DFT results

CoTmCl [P-3m1] by r2SCAN+rVV10 (remark: 4f levels left out) => exfoliation energy 14.4 meV/Å², depth of a free layer's highest filled level below the vacuum's 4.264 eV, theoretical excess of a free layer's band gap over the crystal's 0.00 eV, step in the vacuum level across a free layer 0.00 eV
MoCoSeO<sub>6</sub> [P2<sub>1</sub>2<sub>1</sub>2] by r2SCAN+U+rVV10 => exfoliation energy 31.7 meV/Å², exfoliation energy without the dispersion term 12.15 meV/Å²
VCrS<sub>4</sub> [C2] by r2SCAN+rVV10 => exfoliation energy 20.7 meV/Å², exfoliation energy 65 meV/atom, exfoliation energy from a better stacking 22.7 meV/Å², layer ionisation energy 6.25 eV
Sr2O(OH)2 [P-3m1] by r2SCAN+rVV10 => exfoliation energy 17.1 meV/Å², exfoliation energy 30 meV/atom, exfoliation energy from a better stacking 27.9 meV/Å², layer ionisation energy 4.53 eV, layer electron affinity 0.77 eV